Computed values

## Ba2LaPaS6 in P2_1/c
r2SCAN+rVV10 results
per-atom electron population of the occupied Ba(5p) states: 6.0
Ba 5p-band center vs. VBM (occupied states): -11.74 eV
per-atom electron population of the occupied La(5d) states: 1.8
per-atom electron population of the occupied La(4f) states: 0.2
La 4f-band center vs. VBM (occupied states): -0.87 eV
per-atom electron population of the occupied Pa(6d) states: 2.8

## ordered GaTe0.625Se0.375 in Pm, Pm order with 19% unlike pairs
B3PW91 results
remark: doubtful: it includes the strain energy of another functional's geometry
energy measured from that of the Pm ordering with an unlike-pair fraction of 36%: 0.741 meV atom⁻¹

## CaV5O7 in P2_1/c
r2SCAN+U results
electron effective mass m*: 11.00 m₀

## Pt2S3Te in P3m1
rev-vdW-DF2 results
cell volume per atom: 20 A^3/atom

## SrTiO2 in P4/nmm
r2SCAN+U results
energy gain of the FM state over the most stable alternative spin configuration: -108 meV per magnetic atom

## K2VH2F8 in P2_1/c
r2SCAN+U results
E_form: -2.7 eV/atom

## ZrTi4N6 in Cmcm
PBEsol results
highest phonon energy ħω_max: 85 meV

## ZnScRhO4 in Imma
r2SCAN results
calculated E_gap: 1.2 eV

## YBrF2 in R-3m
r2SCAN+rVV10 results
electron effective mass m*: 2.10 m₀

## Zn5SeTe4 in I-4
HSE06 results
calculated smallest direct gap: 2.209 eV

## EuAgSeF in P4/nmm, +3% uniaxial strain along [110], other dimensions held
HSE06 results
remark: without LO-TO splitting
highest Γ-point phonon frequency: 266 cm-1

## Sc6RuRh in I4/mmm
r2SCAN results
Sc 3d partial density of states at the Fermi level per eV per Sc atom: 0.54
Ru 4d partial density of states at the Fermi level per eV per Ru atom: 0.18
Rh 4d partial density of states at the Fermi level per eV per Rh atom: 0.18